DFT results

Within vdW-DF3-opt2, α-ZrSi (space group Pnma, orthorhombic) is found to have a cell volume (8 atoms) of 140.4 Å³ and a volume per atom of 17.55 Å³.